compound  symmetry  method  result
LaYAl2  Amm2, no. 38  r2SCAN  interband part of Im ε(ω) at a photon energy of 3 eV 10; interband part of Im ε(ω) at a photon energy of 5 eV 9.2
KFeAlH6  P312, no. 149  r2SCAN  bulk modulus K 48 GPa